Simulation summary

formula & symmetry & system & functional & remark & result \\
\hline
VW$_{2}$TaS$_{8}$ & P3m1 & neutral sulfur vacancy (Vac$_{\mathrm{S}}$) (site 2 of 8), 36-atom host supercell & DFT-LDA & - & electronic density of states near the Fermi level (within about 0.4 eV) 0.345 states/eV per atom; maximum atom-resolved spin moment 0.003 μ_B \\
NbRu$_{2}$RhAl$_{2}$ & P2/m & - & MS-PBEl & - & electronic density of states near the Fermi level (within about 0.4 eV) 0.209 states/eV per atom \\
Bi$_{4}$PdRh & P2/m & - & DFT (PBEsol) & - & electronic density of states near the Fermi level (within about 0.4 eV) 0.309 states/eV per atom; maximum zone-centre phonon frequency ω$_{max}$ of the modelled cell 124.2 1/cm \\
Ta$_{2}$NbRu$_{6}$Pt$_{3}$ & C2/m & at 6 GPa & DFT (r2SCAN) & - & electronic density of states near the Fermi level (within about 0.4 eV) 0.661 states/eV per atom \\
TaPt$_{2}$Se$_{4}$STe & Cm & - & HSE06+D3(BJ) & - & electronic density of states near the Fermi level (within about 0.4 eV) 0.203 states/eV per atom \\
Pd3S & Cmcm & - & BEEF-vdW & - & electronic density of states near the Fermi level (within about 0.4 eV) 0.550 states/eV per atom \\
ordered Zr$_{0.5}$Ti$_{0.5}$ & P-3m1 & 4/4 SL & optPBE-vdW & - & electronic density of states near the Fermi level (within about 0.4 eV) 1.410 states/eV per atom \\
Mg$_{2}$ZrRh & C2/m & neutral rhodium antisite on the magnesium site (Rh$_{\mathrm{Mg}}$) (12-fold site), 32-atom host supercell & DFT (PBEsol) & - & electronic density of states near the Fermi level (within about 0.4 eV) 0.604 states/eV per atom \\
Zr$_{2}$Ti$_{2}$Ru$_{3}$N$_{7}$ & R3m & under biaxial strain of -1.5% in the (0001) plane & hybrid DFT (HSE06) & - & electronic density of states near the Fermi level (within about 0.4 eV) 0.149 states/eV per atom; E(ε) − E(0) 9.454 meV atom⁻¹; average in-plane stress (σ$_{xx}$ + σ$_{yy}$)/2 (tensile > 0) -9.875 GPa \\
Hf$_{4}$Pt$_{2}$In$_{5}$ & P2/m & under biaxial strain of -2.25% in the (001) plane & DFT (PBEsol) & - & electronic density of states near the Fermi level (within about 0.4 eV) 0.549 states/eV per atom; E(ε) − E(0) 8.762 meV atom⁻¹; average in-plane stress (σ$_{xx}$ + σ$_{yy}$)/2 (tensile > 0) -3.213 GPa \\
Hf$_{2}$MnNi$_{3}$ & R-3m & ferromagnetic alignment & DFT (PBEsol) & - & electronic density of states near the Fermi level (within about 0.4 eV) 0.887 states/eV per atom; spin polarization near the Fermi level -25.96 %; maximum atom-resolved spin moment 2.256 μ_B \\
InGa$_{4}$N$_{4}$Sb & Cm & - & DFT (PBEsol) & doubtful & electronic density of states near the Fermi level (within about 0.4 eV) 0.155 states/eV per atom \\
La$_{5}$Si$_{3}$O & Fmmm & fluorine replacing oxygen (F$_{\mathrm{O}}$), 1 of 4 replaced & hybrid DFT (HSE06) & doubtful: the cells may differ in a second way, such as a distortion that only some of them made, so their differences needn't come from the stated change & electronic density of states near the Fermi level (within about 0.4 eV) 0.658 states/eV per atom \\
Ba3Zn4Ge2 & C2/m & - & hybrid DFT (HSE06) & - & electronic density of states near the Fermi level (within about 0.4 eV) 0.460 states/eV per atom \\
BaMgAl3 & I-4m2 & - & DFT-LDA & - & electronic density of states near the Fermi level (within about 0.4 eV) 0.375 states/eV per atom \\
Sr$_{2}$PdAg$_{3}$Sb$_{4}$ & P-4m2 & neutral palladium vacancy (V$_{\mathrm{Pd}}$), 40-atom host supercell & r²SCAN+SOC & - & electronic density of states near the Fermi level (within about 0.4 eV) 0.379 states/eV per atom \\